Computed values

[r2SCAN+U] rhombohedral Ra4Mn3CmO12 (#166): unit cell volume (hexagonal axes, 60 atoms) = 875.4 Å³, volume per atom = 14.59 Å³
[GFN1-xTB (tight binding)] monoclinic InGa5P4As2 (#8): unit cell volume = 557.2 Å³, number of formula units Z = 2, volume per atom = 23.22 Å³
[DFT-PBEsol] AgSn2As2 (R-3m): unit cell volume (hexagonal axes, 15 atoms) = 342.5 Å³
[DFT (r2SCAN)] Al2SiCN2 (Cmc21): unit cell volume (24 atoms) = 249.1 Å³